Task: estimate the MACE-MPA-0 (machine-learned potential) result for Pb2SnSe2Te (I4/mmm).
Answer: unit cell volume (Z = 2) 372.2 Å³

Task: estimate the hybrid DFT (HSE06) result for monoclinic Li2ZrO3 (C2/c).
Answer: volume of the conventional unit cell (24 atoms) 242.4 Å³

Q: What does DFT (r2SCAN) give for MoNiIrSi2 (Pm)?
A: The conventional cell volume (80 atoms) is 1065 Å³.

Task: estimate the PET-OMat-S (machine-learned potential) result for Mn3C (Pnma).
Answer: cell volume V 147.0 Å³ and number of atoms in the cell 16

Task: estimate the r2SCAN+rVV10 result for Hg8Zn3FeSe12 (P1).
Answer: conventional cell volume 637.4 Å³, number of atoms in the cell 24 and volume per atom 26.56 Å³

Q: What does SevenNet-l3i5+D3(BJ) (machine-learned potential) give for beta-Y2NCl3?
A: The unit-cell volume is 531.9 Å³ and the number of formula units Z is 4.

Task: estimate the PET-OMAD-S (machine-learned potential) result for Sr2CaSbBr2Cl (P4/mmm).
Answer: unit cell volume (Z = 1) 238.9 Å³

Task: estimate the DFT-PBEsol result for Ir3Al4 (C2/m).
Answer: conventional cell volume 207.0 Å³ and number of formula units Z 2

Task: estimate the r2SCAN+rVV10 result for Na2Rh3As (R-3m).
Answer: cell volume V (hexagonal axes) 293.0 Å³ and number of atoms in the cell 18

Q: What does DFT (r2SCAN) give for LaMgSnH (P4/nmm)?
A: The unit cell volume is 171.1 Å³ and the number of atoms in the cell is 8.

Task: estimate the MACE-MPA-0 (machine-learned potential) result for FeCo2Pt (Pmmm).
Answer: cell volume V 50.38 Å³ and number of atoms in the cell 4

Q: What does DFT (r2SCAN) give for RbTlCaF4 (I4mm)?
A: The unit cell volume (14 atoms) is 271.2 Å³ and the volume per atom is 19.37 Å³.

Q: What does rev-vdW-DF2 give for PtSO (R3m)?
A: The volume of the unit cell (hexagonal axes, 9 atoms) is 153.7 Å³.

Task: estimate the r2SCAN+rVV10 result for SnGeBr2I2 (P2/m).
Answer: cell volume V 208.4 Å³ and number of formula units Z 1

Task: estimate the EAM (force field) result for Pt3Ag2Cu (P-3m1).
Answer: volume of the conventional unit cell 87.53 Å³ and number of formula units Z 1

Task: estimate the DFT-PBE result for NdNi2GaAl2 (Cmcm).
Answer: unit cell volume 401.3 Å³, number of atoms in the cell 24 and volume per atom 16.72 Å³

Q: What does DFT (r2SCAN) give for VW (Cmmm)?
A: The unit cell volume (Z = 2) is 58.36 Å³.

Task: estimate the r2SCAN0 result for phase II CsNO3.
Answer: volume of the unit cell (Z = 9) 783.0 Å³ and volume per atom 17.40 Å³

Task: estimate the DFT (r2SCAN) result for DyHfB4 (P6/mmm).
Answer: volume of the unit cell 65.34 Å³ and number of formula units Z 1

Q: What does MS1 give for Nb2RuIrO8 (Imm2)?
A: The unit cell volume (Z = 2) is 272.2 Å³ and the volume per atom is 11.34 Å³.

Task: estimate the DFT (r2SCAN) result for CaAgCl3 (P-31m).
Answer: volume of the conventional unit cell 265.4 Å³ and number of formula units Z 2

Task: estimate the DFT-PBE result for defect chalcopyrite ZnGa2Se4 (I-4).
Answer: unit cell volume (Z = 2) 350.7 Å³ and volume per atom 25.05 Å³

Task: estimate the HSEsol result for Cs2PdI2Cl4 (I4/mmm).
Answer: unit cell volume (Z = 2) 580.1 Å³

Q: What does DFT-PBEsol give for CsAgSe (P63/mmc)?
A: The unit-cell volume is 186.1 Å³ and the number of formula units Z is 2.

Q: What does r2SCAN+rVV10 give for Na5WSbSe8 (I-4m2)?
A: The unit cell volume (Z = 4) is 1604 Å³ and the volume per atom is 26.73 Å³.

Task: estimate the DFT (r2SCAN) result for ordered Sn0.5Si0.5O2 (F-43m).
Answer: conventional cell volume (24 atoms) 532.9 Å³ and volume per atom 22.21 Å³

Task: estimate the r2SCAN+D4 result for Te (P3121).
Answer: unit cell volume 103.8 Å³ and number of atoms in the cell 3

Q: What does DFT (LDA) give for graphite (C) (P63/mmc)?
A: The cell volume (4 atoms) is 34.47 Å³ and the volume per atom is 8.617 Å³.

Q: What does DFT (r2SCAN) give for C2Si3 (Imma)?
A: The cell volume V is 246.1 Å³ and the number of atoms in the cell is 20.

Task: estimate the DFT-PBEsol result for AgCuSn (P-6m2).
Answer: unit-cell volume (3 atoms) 53.12 Å³

Q: What does r2SCAN+rVV10 give for NbNiGe (Pnma)?
A: The cell volume (Z = 4) is 168.2 Å³.

Q: What does r2SCAN+U give for BaVF5 (P212121)?
A: The unit cell volume (28 atoms) is 401.8 Å³.